Calculated properties

We ran r²SCAN on α-PbBiVO5 and found that its energy separation between the two highest valence bands is 0.19 eV.